{"compound": "SnPt4S3Se7", "space_group": "P3m1", "method": "vdW-DF-cx", "unit cell volume [Å³]": 304.8, "number of formula units Z": 1}
{"compound": "HfPbF8", "space_group": "Cmmm, No. 65", "method": "r2SCAN+rVV10", "conventional cell volume (Z = 2) [Å³]": 269.4}
{"compound": "Ni2B", "space_group": "I4/mcm", "method": "MACE-MPA-0 (machine-learned potential)", "unit cell volume [Å³]": 105.9, "number of atoms in the cell": 12}
{"compound": "Mg3YSc3", "space_group": "P63/m", "method": "r²SCAN", "unit cell volume [Å³]": 353.0, "number of formula units Z": 2}
{"compound": "AuZr3", "space_group": "P4/mmm, No. 123", "method": "OFR2", "unit-cell volume [Å³]": 84.30, "number of atoms in the cell": 4}
{"compound": "NaLiGe", "space_group": "R-3m", "method": "r2SCAN+rVV10", "unit cell volume (hexagonal axes) [Å³]": 380.5, "number of atoms in the cell": 18, "volume per atom [Å³]": 21.14}
{"compound": "BeSe", "space_group": "P42/mnm, No. 136", "method": "TM", "conventional cell volume (Z = 4) [Å³]": 141.3, "volume per atom [Å³]": 17.66}
{"compound": "ZrTi4N5", "space_group": "I4/m", "method": "PBEsol", "cell volume [Å³]": 197.1, "number of formula units Z": 2}